Calculated properties

Task: estimate the r2SCAN+U result for SnV₂P₄O₁₄ [P1, triclinic].
Answer: unit-cell volume (21 atoms) 262.1 Å³ and volume per atom 12.48 Å³

Q: What does DFT-r2SCAN give for Be₂Mn₃Si₄ [C2/c, monoclinic]?
A: The unit-cell volume is 375.8 Å³ and the number of formula units Z is 4.

Task: estimate the DFT-r2SCAN result for GaBa₂ [I4/mcm, tetragonal].
Answer: unit-cell volume 527.1 Å³ and number of atoms in the cell 12

Q: What does DFT-r2SCAN give for SnGeSi₈ [R3m, rhombohedral]?
A: The unit-cell volume (hexagonal axes) is 650.9 Å³ and the number of formula units Z is 3.